r2SCAN with HSE06 band edges run on GaScSr₂O₅ (space group Ima2), V_Ga defect (remark: further charges may be stable) finished: PL band width W(300 K) for electron capture by the -2 state = 0.72 eV